Simulation summary

Crystal & Symmetry & Case & Theory & Remark & Result \\
\hline
Ca5Si2O8(CO3) & P21/c & Cl on O's site, site 4e at 0.03 0.15 0.62, in the growth that favours it most & r2SCAN with HSE06 band edges & further charges may be stable & defect formation energy with E$_{F}$ halfway between the VBM and CBM 2.49 eV \\
Ni$_{0.875}$Mg$_{0.125}$TiO$_{3}$ & R$\bar{3}$ & substitutionally disordered alloy & r2SCAN+U & - & site-averaged size of the atomic-sphere spin moment on nickel 1.69 μB \\
Al$_{3}$Ga$_{2}$Zn$_{2}$ & P$\bar{1}$ & - & r²SCAN & - & N(E$_{F}$) 0.34 per eV per atom \\
(20$\bar{1}$) Hf$_{2}$Y$_{2}$N$_{3}$ surface & C2/m & - & r²SCAN & - & surface energy γ 1.91 J/m2 \\
BiGaBa$_{2}$O$_{6}$ & Fm$\bar{3}$m & - & vdW-DF2 & - & lowest q = 0 optical phonon frequency ν$_{opt}$ (minus sign if imaginary) -79.98 cm⁻¹ \\
ordered TiSi$_{0.5}$Ge$_{0.5}$ & Cmmm & - & PBEsol+DMFT & - & maximum PM-phase persistent d-shell moment 0.108 μB; largest instantaneous d-electron local moment 1.612 μB; mass enhancement m*/m 1.147 \\
TiW2 & P-3m1 & (01-11) surface & r²SCAN & on (01−11), O next to Ti and W, H to W & energy barrier for H$_{2}$O dissociation from the molecularly adsorbed state (r²SCAN) 0.37 eV; H$_{2}$O dissociation TS energy (r2SCAN) -0.475 eV \\
Ga$_{2}$ZnSc & Cmcm & - & r²SCAN & - & Ga 4p electron count per atom (filled states) 2.7; gallium 4p band centre (filled states only, Fermi level at zero) -3.52 eV \\